[HSE06+SOC] rhombohedral CaAl2Sb2O7 (R32), holes: S (900 K, doping 1e+18 cm⁻³) = 744 μV K⁻¹, S (900 K, doping 1e+19 cm⁻³) = 546 μV K⁻¹, S (900 K, doping 1e+20 cm⁻³) = 350 μV K⁻¹, S (900 K, doping 1e+21 cm⁻³) = 169 μV K⁻¹
[r²SCAN+SOC] orthorhombic BaTa2O6 (Pmma), conduction electrons: S (900 K, doping 1e+18 cm⁻³) = -668 μV K⁻¹, S (900 K, doping 1e+19 cm⁻³) = -470 μV K⁻¹, S (900 K, doping 1e+20 cm⁻³) = -273 μV K⁻¹, S (900 K, doping 1e+21 cm⁻³) = -99 μV K⁻¹
[r²SCAN+SOC] trigonal BaAg2S2 (P-3m1), holes: S (900 K, doping 1e+18 cm⁻³) = 772 μV K⁻¹, S (900 K, doping 1e+19 cm⁻³) = 576 μV K⁻¹, S (900 K, doping 1e+20 cm⁻³) = 380 μV K⁻¹, S (900 K, doping 1e+21 cm⁻³) = 200 μV K⁻¹
[HSE06+SOC] rhombohedral MgSnF6 (R-3), holes (remark: The holes are so heavy that they may hop rather than move in bands, which the calculation assumes): S (900 K, doping 1e+18 cm⁻³) = 938 μV K⁻¹, S (900 K, doping 1e+19 cm⁻³) = 740 μV K⁻¹, S (900 K, doping 1e+20 cm⁻³) = 541 μV K⁻¹, S (900 K, doping 1e+21 cm⁻³) = 343 μV K⁻¹